| crystal | symmetry | method | result |
|---|---|---|---|
| RuPt5 | Cmmm | r²SCAN | cell volume (Z = 2) 179.8 Å³ |
| PaAuSn | P63/mmc | GGA-PBEsol | cell volume 130.5 Å³; number of formula units Z 2 |